First-principles data

## monoclinic C₁₂Cl₈N₄O₂ (C2/m)
r²SCAN+D3(BJ) results
mean distance from the Cl site to its first shell of neighbours: 1.695 Å